| crystal | symmetry | method | largest local magnetic moment (spin contribution) [μ_B] |
|---|---|---|---|
| Al$_2$Pu | Cmmm | DFT (PBEsol) | 4.506 |